DFT results

| Compound | Space group | Method | Result |
|---|---|---|---|
| tetragonal Y₂ScAu₃ | P4/mmm | DFT (r2SCAN) | states at the Fermi level per eV per atom of its element (Y 4d) 0.67; states at the Fermi level per eV per atom of its element (Sc 3d) 0.73; states at the Fermi level per eV per atom of its element (Au 5d) 0.083 |
| Sc3MgZn | Cmcm | DFT (r2SCAN) | states at the Fermi level per eV per atom of its element (Sc 3d) 1.03; states at the Fermi level per eV per atom of its element (Zn 3d) 0.022 |
| Sr5Au5Zn2 | C2/m | DFT (r2SCAN) | states at the Fermi level per eV per atom of its element (Sr 4d) 0.59; states at the Fermi level per eV per atom of its element (Au 5d) 0.041; states at the Fermi level per eV per atom of its element (Zn 3d) 0.005 |
| tetragonal Ca₂Ir₄InSn₃ | P-4m2 | DFT (r2SCAN) | states at the Fermi level per eV per atom of its element (Ca 3d) 0.26; states at the Fermi level per eV per atom of its element (Ir 5d) 0.41; states at the Fermi level per eV per atom of its element (In 5s) 0.070; states at the Fermi level per eV per atom of its element (In 5p) 0.36; states at the Fermi level per eV per atom of its element (Sn 5s) 0.062; states at the Fermi level per eV per atom of its element (Sn 5p) 0.30 |
| SrLaPd2P2 | P63/mmc | DFT (r2SCAN) | states at the Fermi level per eV per atom of its element (Sr 4d) 0.098; states at the Fermi level per eV per atom of its element (La 5d) 0.20; states at the Fermi level per eV per atom of its element (La 4f) 0.040; states at the Fermi level per eV per atom of its element (Pd 4d) 0.18; states at the Fermi level per eV per atom of its element (P 3p) 0.25 |
| tetragonal Mg₃Ga₁₂Sn | P4/mmm | DFT (r2SCAN) | states at the Fermi level per eV per atom of its element (Ga 4s) 0.11; states at the Fermi level per eV per atom of its element (Ga 4p) 0.28; states at the Fermi level per eV per atom of its element (Sn 5s) 0.083; states at the Fermi level per eV per atom of its element (Sn 5p) 0.34 |
| orthorhombic PdCu₂Au | Pmmn | DFT (r2SCAN) | states at the Fermi level per eV per atom of its element (Pd 4d) 0.23; states at the Fermi level per eV per atom of its element (Cu 3d) 0.11; states at the Fermi level per eV per atom of its element (Au 5d) 0.064 |
| tetragonal La₅PtSe₄ | I4/mmm | r2SCAN+rVV10 | states at the Fermi level per eV per atom of its element (La 5d) 0.83; states at the Fermi level per eV per atom of its element (La 4f) 0.13; states at the Fermi level per eV per atom of its element (Pt 5d) 0.14; states at the Fermi level per eV per atom of its element (Se 4p) 0.048 |
| orthorhombic LaRhZn₂ | Cmcm | DFT (r2SCAN) | states at the Fermi level per eV per atom of its element (La 5d) 0.66; states at the Fermi level per eV per atom of its element (La 4f) 0.11; states at the Fermi level per eV per atom of its element (Rh 4d) 0.34; states at the Fermi level per eV per atom of its element (Zn 3d) 0.008 |
| Sc3RhGa5 | P-62m | DFT (r2SCAN) | states at the Fermi level per eV per atom of its element (Sc 3d) 0.41; states at the Fermi level per eV per atom of its element (Rh 4d) 0.22; states at the Fermi level per eV per atom of its element (Ga 4s) 0.017; states at the Fermi level per eV per atom of its element (Ga 4p) 0.18 |
| orthorhombic Pd₂GeSb | Pmc2₁ | DFT (r2SCAN) | states at the Fermi level per eV per atom of its element (Pd 4d) 0.25; states at the Fermi level per eV per atom of its element (Ge 4s) 0.10; states at the Fermi level per eV per atom of its element (Ge 4p) 0.44; states at the Fermi level per eV per atom of its element (Sb 5s) 0.094; states at the Fermi level per eV per atom of its element (Sb 5p) 0.39 |
| tetragonal Sr₂PdZn₄Si₃ | P-4m2 | DFT (r2SCAN) | states at the Fermi level per eV per atom of its element (Sr 4d) 0.47; states at the Fermi level per eV per atom of its element (Pd 4d) 0.19; states at the Fermi level per eV per atom of its element (Zn 3d) 0.014; states at the Fermi level per eV per atom of its element (Si 3p) 0.38 |